Calculated properties

lanthanum tetraboride (space group P4/mbm) | PET-MAD (a learned potential that was trained on r2SCAN), at its own relaxed structure and not DFT's | unit cell volume (20 atoms) 224.8 Å³ | volume per atom 11.24 Å³
GaAl3Sb2As2 (space group P-4m2) | WC | unit cell volume 206.2 Å³ | number of formula units Z 1
ellisite (Tl3AsS3) (space group R3m) | DFT (r2SCAN) | unit cell volume (hexagonal axes, Z = 3) 579.2 Å³ | volume per atom 27.58 Å³
RbMnF4 (space group P21/c) | r2SCAN+U | unit cell volume (Z = 2) 185.8 Å³
WNb4 (space group P-1) | BEEF-vdW | cell volume 88.46 Å³ | number of formula units Z 1
Ga2Al2As3Sb (space group Cmm2) | GFN1-xTB (tight binding) | unit cell volume 382.5 Å³ | number of formula units Z 2 | volume per atom 23.91 Å³
SbAs3Se6 (space group P21/m) | r2SCAN+D3(BJ) | unit cell volume (20 atoms) 510.0 Å³
Ti6PdSn (space group R-3) | PET-OMat-S (machine-learned potential) | unit cell volume (hexagonal axes) 408.8 Å³ | number of formula units Z 3
Li3SeF (space group Pm-3m) | r2SCAN+D3(BJ) | unit cell volume (Z = 1) 61.49 Å³
BaCu2S2 (space group I4/mmm) | DFT (PBE) | unit-cell volume (Z = 2) 193.6 Å³ | volume per atom 19.36 Å³
W3ReS2Se6 (space group Pm) | PBE+D3(BJ) | unit cell volume 230.6 Å³ | number of atoms in the cell 12
Ba6SbP5 (space group P31m) | DFT (PBEsol) | volume of the conventional unit cell 408.2 Å³ | number of atoms in the cell 12 | volume per atom 34.02 Å³
HfZrSnSe6 (space group Cm) | PBE+D3(BJ) | cell volume 450.2 Å³ | number of atoms in the cell 18 | volume per atom 25.01 Å³
In3GaN4 (space group Pm) | PET-MAD-S 1.6+D3(BJ) (machine-learned potential) | cell volume (16 atoms) 228.7 Å³
TaSe5 (space group Cmcm) | r2SCAN+D4 | volume of the unit cell (Z = 4) 603.1 Å³ | volume per atom 25.13 Å³
Sn2Bi4TeSe (space group R3m) | rev-vdW-DF2 | volume of the conventional unit cell (hexagonal axes) 798.0 Å³ | number of formula units Z 3